DFT results

Within HISS, AgAuAl₂Se₄ [I4̄] (same cell size and shape as AgAuGa₂Se₄) is found to have a theoretical band gap of 2.17 eV.

Within r2SCAN, ordered Si₀.₂₅Ge₀.₇₅O₂ [P4̄] ((001) in-plane biaxial strain of +2.4%) is found to have a V/N of 16.1 Å³ per atom.

Within AM05, Fe₃PtPd₄ [Pmmm] (same cell size and shape as Fe₃PtNi₄) is found to have a theoretical band gap of 0.00 eV.

MgAl2Si2 [P-3m1] was studied in HSE06 with spin–orbit coupling, where its intrinsic σ/τ along the a axis at 300 K equals 44 ×10¹⁸ per Ω m s, its intrinsic σ/τ along the a axis at 600 K equals 52 ×10¹⁸ per Ω m s, its intrinsic σ/τ along the a axis at 900 K equals 63 ×10¹⁸ per Ω m s, its conductivity-to-relaxation-time ratio (undoped, c direction, 300 K) equals 68 ×10¹⁸ per Ω m s, its conductivity-to-relaxation-time ratio (undoped, c direction, 600 K) equals 71 ×10¹⁸ per Ω m s and its conductivity-to-relaxation-time ratio (undoped, c direction, 900 K) equals 76 ×10¹⁸ per Ω m s.

Within r2SCAN+rVV10, Na4Ce3PaSe8 [R-3m] is found to have a density of electronic states at ε_F of 0.47 per eV per atom.

Ra3SeS2 [P-3m1] was studied in r2SCAN with spin–orbit coupling, where its split-off energy Δ_so equals 0.36 eV, its hole-band spin splitting equals 0.00 meV, its valence-band spin-splitting constant equals 0.00 eV Å, its conduction-band spin splitting equals 0.00 meV and its conduction-band spin-splitting coefficient α equals 0.00 eV Å.

Within r2SCAN+U, BiFeO4 [I41md] is found to have a ρ of 7.49 g cm⁻³ and a ΔE vs. competing phases of 43 meV atom⁻¹.

Antisite vanadium on the zinc sublattice in alpha-zinc pyrovanadate [C2/c] (at the chemical potential limit most favorable to the defect) was studied in r2SCAN with HSE06 band edges, where its charge-state +3 formation energy (E_F at the VB maximum) equals -5.39 eV, its charge-state +2 formation energy (E_F at the VB maximum) equals -4.39 eV, its charge-state +1 formation energy (E_F at the VB maximum) equals -2.34 eV and its charge-state 0 formation energy (E_F at the VB maximum) equals 0.78 eV.